* Mn2Sb2O5 in P-3m1, at 3 GPa: rev-vdW-DF2 volume strain ε$_{V}$ -3.911 %
* rhombohedral Y$_{2}$C in R-3m, external pressure of 4.5 GPa: DFT-PBEsol volume strain ε$_{V}$ -6.275 %